DFT results

Calculations on NaCs₂PCl₆ (Fm3̄m, #225) with r2SCAN+rVV10 yield a hull distance of 33 meV per atom, an E<sub>coh</sub> of 3.10 eV per atom and a ρ<sub>calc</sub> of 3.23 g/cm3. With DFT-r2SCAN, we obtain for BaMg<sub>2</sub>F<sub>7</sub> (Cmmm) (remark: has imaginary modes; without LO-TO splitting) a highest optical phonon frequency at Γ of 525 cm⁻¹. Calculations on NbCo<sub>2</sub>B<sub>4</sub> (Immm) with DFT-r2SCAN yield a N(E<sub>F</sub>) of 0.24 per eV per atom. Calculations on ordered Cd<sub>0.2</sub>Zn<sub>0.8</sub>O (I-4m2) with DFT-r2SCAN yield an ab-plane effective electron mass of 0.16 mₑ and a m<sub>e</sub>*[001] of 0.16 mₑ. With DFT-r2SCAN, we obtain for a random substitutional alloy of Al<sub>4</sub>C<sub>2.25</sub>Si<sub>0.75</sub> (R-3m) (remark: The cell didn't keep the structure that is given, since its atoms moved up to 1.3 Å from their sites, so its values are those of a distorted form) a heat of mixing of 146.8 meV per atom, a solid-solution interaction parameter W of 1.827 eV per shared site, a ρ<sub>calc</sub> of 2.75 g/cm3 and a relative volume of mixing ΔV<sub>mix</sub>/V<sub>Vegard</sub> of -0.2 %. With r2SCAN+rVV10, we obtain for Ibam Ba2ZnSb2(110) on P3m1 CuScS2(11-20) a work of separation W<sub>sep</sub> of 0.78 J/m^2, a shortest film–substrate distance of 2.63 Å and a potential step due to the interface dipole of -1.44 eV. With DFT-r2SCAN, we obtain for the (101) surface of K2H7P3O9 (P-1) (ending in H (out of HO) over O, H, HO, P, O (out of HO) and P) a γ<sub>surf</sub> of 0.2 J/m^2. Calculations on 119Sn Mössbauer spectroscopy of CaNi<sub>5</sub>Sn<sub>3</sub> (Cmcm) with DFT-r2SCAN yield an average Mössbauer isomer shift (IS) referenced to CaSnO<sub>3</sub> or SnO<sub>2</sub> of 1.71 mm/s.